First-principles data

r2SCAN+rVV10 run on 1T-titanium(IV) selenide (remark: has imaginary modes) finished: most imaginary phonon frequency = -46 cm^-1
r2SCAN+rVV10 run on Ba2O2Sb2Se3 (space group C2/m) (remark: has imaginary modes) finished: most imaginary phonon frequency = -45 cm^-1, highest lattice vibrational frequency = 634 cm^-1, maximum ω_LO(Γ) = 634 cm^-1
DFT (r2SCAN) run on La6Cu6O17 (space group C2/m) (remark: has imaginary modes) finished: most imaginary phonon frequency = -200 cm^-1
DFT (r2SCAN) run on Ga3Ir (space group P4_2/mnm) (remark: has imaginary modes) finished: most imaginary phonon frequency = -36 cm^-1
r2SCAN+rVV10 run on Ba3Se8V2 (space group R-3m) (remark: has imaginary modes) finished: most imaginary phonon frequency = -33 cm^-1, highest lattice vibrational frequency = 428 cm^-1, maximum ω_LO(Γ) = 427 cm^-1
r2SCAN+U run on O7Si2Ti2 (space group C2/m) (remark: has imaginary modes) finished: most imaginary phonon frequency = -149 cm^-1, highest lattice vibrational frequency = 1237 cm^-1, maximum ω_LO(Γ) = 1237 cm^-1
r2SCAN+rVV10 run on Ba3PN (space group P63/mmc) (remark: has imaginary modes) finished: most imaginary phonon frequency = -32 cm^-1, highest lattice vibrational frequency = 481 cm^-1